DFT results

YMgTl (P-62m) | r²SCAN | modulus of rigidity 45 GPa | E 108 GPa